First-principles data

YInSe3 [R3m] by r2SCAN+rVV10 → convex hull distance ΔE_hull 26 meV/atom, crystal binding energy relative to isolated atoms 4.43 eV atom⁻¹, density 5.12 g/cm3
MgCo2NiC (magnesium cobalt nickel carbide) [P4/mmm] by r2SCAN meta-GGA (remark: With all its spins parallel, the crystal lies 27 meV per spin above this order in r2SCAN, which is far more than in the model. So its spins don't follow the model, and none of these values can be relied on) → Weiss constant θ 1040 K